First-principles data

YPd5Hg2 [I4/mmm, no. 139] by r2SCAN → photon-energy span of the hyperbolic band 0.00 eV, chroma in the L*a*b* color space 1, L* colour parameter 77, a* value 0.00, CIELAB b* -1, lowest of the three principal plasma energies 3.38 eV
TbZnSn [P63/mmc] by r2SCAN → photon-energy span of the hyperbolic band 0.04 eV, chroma in the L*a*b* color space 4, L* colour parameter 78, a* value 4, CIELAB b* 1, lowest of the three principal plasma energies 1.66 eV